Simulation summary

r2SCAN gives Ti2V4Mo3C9 (P-6m2) a net magnetic moment of 0.05 μB per formula unit.
PBEsol gives RuCo2Ni2RhAl6 (Pmm2) (remark: another spin order may be lower) a net magnetic moment of 0.69 μB per formula unit.
HSE06 gives MnO2 (I4/m) a net magnetic moment of 0.00 μB per formula unit.
PBE gives Np2Rh2Sn (P4/mbm) a net magnetic moment of 0.00 μB per formula unit.
LDA predicts that PbFeZr2O6 (P4/mmm) (remark: another spin order may be lower) has a net magnetic moment of 4.0 μB per formula unit.
HSE06 gives NaAgFeBr4 (P2/m) (remark: another spin order may be lower) a net magnetic moment of 4.00 μB per formula unit.
r2SCAN gives Zr8V7Ge8 (P-4m2) (remark: the magnetic order is undecided) a net magnetic moment of 0.00 μB per formula unit.
BEEF-vdW predicts that Mn6WFe (Amm2) (remark: doubtful; another spin order may be lower) has a net magnetic moment of 6.66 μB per formula unit.